Simulation summary

NaO3 (P2_1, no. 4), +0.5% uniaxial strain along [001]
functional: PET-OMat-S (machine-learned potential)
lowest optical phonon at the zone centre (negative if imaginary): 87.20 cm⁻¹

Cu2ZnSiSe2S2 (C2, no. 5), V_Se center
functional: r2SCAN with HSE06 band edges
zero phonon line (hole capture at charge -1): 1.16 eV
relaxation energy (hole capture at charge -1): 0.19 eV
mean phonon energy (hole capture at charge -1): 29 meV
classical barrier to nonradiative capture (hole capture at charge -1): 1.24 eV
emission peak if radiative (hole capture at charge -1): 0.97 eV
emission width at 300 K (hole capture at charge -1): 0.24 eV

MgSb2Se4 (C2/m, no. 12), valence-band holes
functional: r2SCAN + SOC
remark: The undoped crystal's own electrons and holes change the coefficient by 10 μV/K or more up to 10¹⁸ per cm³ at 900 K, and the second set's often at heavier doping and lower temperature too. Those values hang on the gap, and on giving electrons and holes the same relaxation time. r2SCAN usually makes a gap too narrow. HSE06 gives these bands a gap of 1.21 eV
highest power factor over relaxation time (300 K): 5.9 ×10¹⁰ W/(m K² s)
highest power factor over relaxation time (600 K): 17 ×10¹⁰ W/(m K² s)
highest power factor over relaxation time (900 K): 32 ×10¹⁰ W/(m K² s)

Ti4Ni2C (Fd-3m, no. 227)
functional: r²SCAN
wavelength (dip in reflectance): 650 nm
reflectance (dip in reflectance): 44 %

Al3V8(BO3)11 (R32, no. 155)
functional: HSE06
calculated band gap: 3.03 eV

Al3Sc(111) on Al-ended V2AlC(0001) (211 MAX structure)
functional: r2SCAN+rVV10
work of separation: 2.47 J/m²
work of adhesion (at most twice the metal's surface energy): 2.47 J/m²
contact angle: 50 degrees
spacing: 2.41 Å

PtAu2Sn2Sb2 (C2/m, no. 12)
functional: r²SCAN
unscreened plasma energy of free electrons: 5.65 eV
least unscreened plasma energy over polarisations: 4.48 eV
lowest plasmon: 14.89 eV
plasmonic quality −ε1/ε2 at 633 nm: 0.43
sunlight absorbed by an opaque piece: 31 %
daylight through a 10 nm film: 18 %

Si(NH3)2F4·2NH3 (Cmce, no. 64)
functional: r2SCAN+rVV10
shear modulus: 6.2 GPa
Young's modulus: 16.9 GPa
Poisson ratio: 0.37
density: 1.60 g/cm³
hydrostatic bulk modulus: 20.0 GPa
universal anisotropy index: 0.74